We ran DFT (r2SCAN) on CaScCu2Pb2 [No. 164] and found that its lowest zone-center optical phonon frequency (negative if imaginary) is 59.88 cm-1.
When Bi4Ge3O12 [I-43d] is calculated with r²SCAN with spin–orbit coupling, the valence-band spin splitting is 0.00 meV and the spin splitting of the conduction band is 33 meV.
We ran DFT (r2SCAN) on Mn4FeRh5 [No. 123] and found that its number of electrons in occupied 3d states per Mn atom is 5.5, its occupied Mn 3d band center relative to the Fermi level is -2.57 eV, its number of electrons in occupied 3d states per Fe atom is 6.4, its occupied Fe 3d band center relative to the Fermi level is -3.82 eV, its number of electrons in occupied 4d states per Rh atom is 8.4 and its occupied Rh 4d band center relative to the Fermi level is -2.59 eV.
When HfNiC2 [P4/nmm] is calculated with WC, the formation energy per atom is -0.4 eV atom⁻¹.
We ran r²SCAN+U on CuNiF4 [No. 7] and found that its m*h,∥c is 7.4 m_e and its hole effective mass along b is 11 m_e.
We ran r²SCAN with spin–orbit coupling on CrMnIr2 [P4/mmm] and found that its spin magnetization μ₀M is 0.09 T.
When NiAlSn [No. 216] is calculated with DFT (r2SCAN), the DOS(EF) is 0.32 per eV per atom.
We ran hybrid DFT (HSE06) on Fr2LiRh3F12 [R-3m] and found that its calculated Eg is 3.4 eV.
We ran r²SCAN+rVV10 and r²SCAN on Mg2TeSe [R3m] and found that its main Raman peak position is 145 cm-1, its area percentage of the strongest Raman peak is 42, its scattering efficiency of the strongest Raman line is 53 ×10⁻⁹ per cm per sr, its total Raman scattering efficiency is 130 ×10⁻⁹ per cm per sr and its average electronic contribution to the dielectric constant is 4.67.
We ran HSE06 with spin–orbit coupling on holes in Na2GeS3 [No. 14] and found that its Seebeck coefficient (1e+18 cm⁻³ doping, 600 K) is 614 uV/K, its Seebeck coefficient (1e+19 cm⁻³ doping, 600 K) is 416 uV/K, its Seebeck coefficient (1e+20 cm⁻³ doping, 600 K) is 227 uV/K and its Seebeck coefficient (1e+21 cm⁻³ doping, 600 K) is 84 uV/K.
We ran hybrid DFT (HSE06) on Na2Al4O7 [No. 2] and found that its calculated Eg is 5.7 eV.
When interstitial As in zinc-blende Ge0.5Si0.5 is calculated with r²SCAN with HSE06 band edges, the unpaired electron count at charge +1 is 0.00, the unpaired electron count at charge 0 is 1 and the unpaired electron count at charge -1 is 0.00.